Calculations on Cu₂InSb₂Sn (R3m, #160) with HSE06 yield a volume of the conventional unit cell (hexagonal axes, 18 atoms) of 408.8 Å³.
Calculations on Ca₂CdCuMg₂S₆ (P31m, #157) with BLYP yield a volume of the conventional unit cell of 281.0 Å³ and a number of formula units Z of 1.
Calculations on MoNbS₃Se (P3m1, #156) with PBE+D3(BJ) yield a volume of the conventional unit cell (Z = 1) of 111.3 Å³.
Calculations on CoFO₃P (P6₃mc, #186) with r²SCAN+U+rVV10 yield a volume of the conventional unit cell of 134.9 Å³, a number of atoms in the cell of 12 and a volume per atom of 11.24 Å³.
With PBEsol, we obtain for VB (P21/m) (remark: doubtful: it relaxed to a cell whose proportions differ from the given one's by over 8%) a volume of the conventional unit cell of 35.41 Å³ and a number of formula units Z of 2.
With GFN1-xTB (tight binding), we obtain for SiSn (P63mc) a volume of the conventional unit cell of 110.1 Å³ and a number of atoms in the cell of 4.
With r2SCAN, we obtain for B₂Co₂CrW (Pmn2₁, #31) a volume of the conventional unit cell (Z = 2) of 115.8 Å³ and a volume per atom of 9.650 Å³.
Calculations on Ge₂O₈SiSn (C2/c, #15) with PBE yield a volume of the conventional unit cell of 478.7 Å³, a number of formula units Z of 4 and a volume per atom of 9.973 Å³.
Calculations on Co₆GeMn₅ (Immm, #71) with r2SCAN yield a volume of the conventional unit cell of 275.5 Å³, a number of formula units Z of 2 and a volume per atom of 11.48 Å³.
Calculations on CdCsF₄Li (P4/mmm, #123) with r²SCAN+rVV10 yield a volume of the conventional unit cell (7 atoms) of 134.3 Å³.
Calculations on GdDyH2I4 (P-6m2) with r²SCAN+rVV10 yield a volume of the conventional unit cell (8 atoms) of 213.4 Å³ and a volume per atom of 26.67 Å³.
Calculations on AuLaZn₂ (R3m, #160) with vdW-DF-C09 yield a volume of the conventional unit cell (hexagonal axes, Z = 3) of 248.6 Å³.
With AM05, we obtain for Hf2FeCu (P4/mmm) a volume of the conventional unit cell (Z = 1) of 62.27 Å³ and a volume per atom of 15.57 Å³.
Calculations on NaScTe2 (R-3m) with PBEsol yield a volume of the conventional unit cell (hexagonal axes, Z = 3) of 336.2 Å³ and a volume per atom of 28.02 Å³.
Calculations on N₄TaW₃ (Amm2, #38) with r2SCAN yield a volume of the conventional unit cell of 165.2 Å³ and a number of atoms in the cell of 16.
With r2SCAN, we obtain for AgSr₂Zn (P2₁/m, #11) a volume of the conventional unit cell of 253.1 Å³, a number of atoms in the cell of 8 and a volume per atom of 31.64 Å³.